Calculations on Ba2Cu3In in Fmmm, no. 69 with r2SCAN yield a μ_0M_s of 0.020 T and an electron spin polarisation at ε_F of -10 %.
With HSE06, we obtain for Sr2RuIrO6 in R-3 a calculated E_gap of 0.68 eV.
Calculations on HgZn2SSe2 in Imm2, no. 44 with PBEsol yield a hole effective mass (harmonic mean over directions) of 0.122 m_0, a Hill-averaged shear modulus G_H of 23.47 GPa, an E_Hill of 62.68 GPa, a Hill-averaged Poisson ratio of 0.335 and a longitudinal sound velocity v_l (polycrystalline) of 3.914 km s⁻¹.
Calculations on BaHgO2 in R-3m, no. 166 with HSE06 yield a lattice thermal conductivity κ_a at 300 K (Boltzmann transport, HSE06 hybrid functional) of 5.68 W m-1 K-1, a phononic thermal conductivity κ_ph parallel to the crystallographic b axis at 300 K from the BTE at the HSE06 level of 5.68 W m-1 K-1, a c-axis lattice thermal conductivity at 300 K from the Boltzmann transport equation with HSE06 of 9.89 W m-1 K-1, a phonon mean free path at 50% cumulative lattice thermal conductivity at 300 K (BTE, HSE06) of 78.0 nm, a directionally averaged lattice thermal conductivity κ_L of the isotopically pure crystal at 300 K from the HSE06 phonon BTE of 7.12 W m-1 K-1 and a τ_4ph⁻¹/τ_tot⁻¹ for heat-carrying phonons at T = 300 K (HSE06, Boltzmann equation) of 11.3 %.
With r2SCAN, we obtain for a neutral N vacancy in antiperovskite Mn3NiN in Pm-3m a net magnetic moment of the vacancy supercell relative to the pristine supercell of 0.00 μ_B.
With r²SCAN with HSE06 band edges, we obtain for a vacant S site (VS) in SrCa5S6 in C2/m, no. 12 (site 8j at 0.24 0.33 0.75) (remark: further charges may be stable) a charge-state transition level (+2/+1) referenced to the VBM of 1.74 eV, a charge-state transition level (+2/+1) under the CBM of 1.69 eV, a charge-state transition level (+1/0) referenced to the VBM of 2.89 eV and a donor ionization energy (+1/0) of 0.54 eV.
Calculations on magnesium iodate in P2_1, no. 4 with r2SCAN (remark: signs depend on the cell's orientation) yield a piezoelectric matrix element e34 (stress-charge form) of 0.82 C/m2 and a piezoelectric matrix element e36 (stress-charge form) of -0.07 C/m2.
Calculations on A15 triniobium aluminide with optB88-vdW yield a unit cell dimension a of 5.189 Å. Experiment gives it a = 5.18 Å (24.2 at.% Al).
With PBEsol, we obtain for BeZn4S4Te in R3m, no. 160 a lowest optical-branch frequency at the BZ center (negative for an imaginary mode) of 35.04 cm-1.
With r2SCAN, we obtain for Nb2AlB6 in P6/mmm, no. 191 a DOS at E_F of 0.28 per eV per atom.
With HSE06, we obtain for O on N's site next to O on N's site in wurtzite GaN in P63mc (remark: shallow levels aren't counted) a highest stable q of 2 e and a lower limit of the stable charge-state range of 0 e.
With r2SCAN, we obtain for Zn2PdO4 in P4_122, no. 91 a Zn phonon band center of 181 cm-1, a Pd phonon band center of 272 cm-1 and an O phonon band center of 463 cm-1.
Calculations on MgH2Se2O8 in P2_1/c, no. 14 (at 300 K) with r2SCAN yield a median MFP of heat-carrying phonons of 15 nm.
Calculations on Ba2YWO6 in C2/m, no. 12 with r²SCAN+U yield a shortest W–O distance of 1.92 Å, a shortest Y–O distance of 2.23 Å and a shortest Ba–O distance of 2.85 Å.
Calculations on Y2CoTiO6 in P2_1/c, no. 14 with HSE06 yield an ε_inf of 4.63, an optical refractive index of 2.15, a linear birefringence of 0.059, a below-gap reflectance of 0.133 and an α_el of 14.9 Å³ per formula unit.
Calculations on RbCoOs2O8 in C2/m with r²SCAN+U yield an unsigned on-site spin magnetic moment (Co, w/ SOC) of 2.50 μ_B and an unsigned on-site spin magnetic moment (Os, w/ SOC) of 0.44 μ_B.